First-principles data

formula  symmetry  method  thermal pressure slope ∂Pth/∂T along a at 300 K [MPa/K]  thermal pressure coefficient along the b axis at 300 K [MPa/K]  c-axis thermal pressure coefficient at 300 K [MPa/K]
tetragonal MoO2  -  r2SCAN+U  2.8  2.8  3.1
As1 Cu3 Se4  I-42m  DFT (r2SCAN)  2.3  2.3  2.3